DFT results

Ir3Si2 (space group P-3m1) | DFT (r2SCAN) | logarithmic average phonon frequency ω_log in r2SCAN 16.5 meV | electron–phonon coupling constant times mean square phonon energy in r2SCAN 113 meV²